Computed values

O vacancy in LiVO2(TeO3) [P212121] (site 4a at 0.18 0.68 0.08) was studied in DFT-HSE06 (remark: further charges may be stable), where its (+2/+1) thermodynamic transition level above the valence band edge equals 1.87 eV and its (+2/+1) thermodynamic transition level below the conduction band edge equals 2.15 eV.
Within r2SCAN+rVV10, MgCd2Se2S [Cmc21] (at 300 K) is found to have a κ<sub>lat</sub> of 4.1 W/m·K, a κ<sub>lat</sub> without phonon-isotope scattering of 4.2 W/m·K, a polycrystalline lattice thermal conductivity (100 nm grain size) of 2.0 W/m·K, a phonon thermal diffusivity D<sub>ph</sub> of 2.8 mm²/s, a constant-volume volumetric heat capacity ρc_v of 1.47 MJ/(m³ K) and a heat-capacity-weighted anharmonic linewidth (% of frequency) of 1.8.
MnCd<sub>4</sub>S<sub>5</sub> [No. 160] was studied in r2SCAN+rVV10, where its EFG V<sub>zz</sub> (Mn) equals -0.32 ×10²¹ V/m², its asymmetry parameter of the electric field gradient at Mn equals 0.90, its magnitude of the Mn quadrupole coupling constant equals 2.55 MHz and its highest-frequency Mn NQR line equals 0.685 MHz.
Within DFT-r2SCAN, WMgLaNaO<sub>6</sub> [No. 12] (remark: has imaginary modes; without LO-TO splitting) is found to have a highest optical phonon frequency at Γ of 879 cm^-1.
Within DFT-HSE06, tetragonal MoBaO<sub>4</sub> is found to have an ε<sub>∞</sub> of 3.21.
Ni<sub>2</sub>Si [No. 62] was studied in DFT-r2SCAN, where its thermal pressure coefficient along the a axis at 300 K equals 6.2 MPa/K, its temperature derivative of thermal pressure in the b direction at 300 K equals 7.4 MPa/K and its c-axis thermal pressure coefficient at 300 K equals 7.3 MPa/K.
Within rVV10, Ga<sub>2</sub>TeS [No. 186] is found to have an electron effective mass of 0.21 m₀.
Within DFT-r2SCAN, AlCu<sub>3</sub>Zr<sub>2</sub> [No. 194] is found to have an E<sub>form</sub> of -0.30 eV per atom.